Computed values

When CoTi4(PO4)6 (space group R-3) is calculated with r2SCAN+U, the energy above hull is 0.0 meV/atom and the density is 3.11 g/cm³. We ran r2SCAN+rVV10 on Cs3HF2 (space group I4/mmm) and found that its energy above hull is 9 meV/atom, its cohesive energy is 3.11 eV/atom and its density is 4.43 g/cm³. When Cs2Sc2US6 (space group C2/m) is calculated with r2SCAN+rVV10, the energy above hull is 0.0 meV/atom, the cohesive energy is 5.11 eV/atom, the density is 4.13 g/cm³ and the formation energy with spin-orbit coupling is -1.980 eV/atom. We ran r2SCAN on BaMgZnS3 (space group Cmcm) and found that its energy above hull is 35 meV/atom, its cohesive energy is 4.02 eV/atom and its density is 4.02 g/cm³. When Ca4AsNTe (space group Cmcm) is calculated with r2SCAN+rVV10, the energy above hull is 8 meV/atom, the cohesive energy is 4.24 eV/atom, the density is 3.67 g/cm³ and the formation energy with spin-orbit coupling is -1.489 eV/atom. We ran r2SCAN on La2Te4SO14 (space group P-1) and found that its energy above hull is 0.0 meV/atom, its cohesive energy is 4.76 eV/atom, its density is 5.26 g/cm³ and its formation energy with spin-orbit coupling is -1.904 eV/atom. When C16H12CuN4O4 (space group C2/c) is calculated with r2SCAN+rVV10, the energy above hull is 217 meV/atom, the cohesive energy is 5.25 eV/atom and the density is 1.78 g/cm³. When Cs4Au2BiAs (space group Amm2) is calculated with r2SCAN+rVV10, the energy above hull is 3 meV/atom, the cohesive energy is 2.62 eV/atom, the density is 6.45 g/cm³ and the formation energy with spin-orbit coupling is -0.563 eV/atom. We ran r2SCAN on YSnF7 (space group P21) and found that its energy above hull is 8 meV/atom, its cohesive energy is 5.01 eV/atom, its density is 4.21 g/cm³ and its formation energy with spin-orbit coupling is -3.507 eV/atom. When Cs2TlHg2F7 (space group I4/mmm) is calculated with r2SCAN, the energy above hull is 55 meV/atom, the cohesive energy is 2.99 eV/atom, the density is 6.76 g/cm³ and the formation energy with spin-orbit coupling is -2.091 eV/atom. When Tl2MgUSe4 (space group P2/m) is calculated with r2SCAN+rVV10, the energy above hull is 18 meV/atom, the cohesive energy is 4.04 eV/atom, the density is 7.42 g/cm³ and the formation energy with spin-orbit coupling is -1.087 eV/atom. When Cs2NaInBr4 (space group P2/m) is calculated with r2SCAN+rVV10, the energy above hull is 86 meV/atom, the cohesive energy is 3.00 eV/atom and the density is 3.93 g/cm³.